DFT results

GaO (P4_12_12) | r²SCAN | coefficient of thermal expansion (CTE) in the a direction at 300 K -0.8 10⁻⁶/K | coefficient of linear thermal expansion (CLTE) parallel to b at 300 K -0.8 10⁻⁶/K | coefficient of thermal expansion (CTE) in the c direction at 300 K 1.7 10⁻⁶/K
WC-type MoP | r²SCAN | coefficient of thermal expansion (CTE) in the a direction at 300 K 5.5 10⁻⁶/K | coefficient of linear thermal expansion (CLTE) parallel to b at 300 K 5.5 10⁻⁶/K | coefficient of thermal expansion (CTE) in the c direction at 300 K 5.5 10⁻⁶/K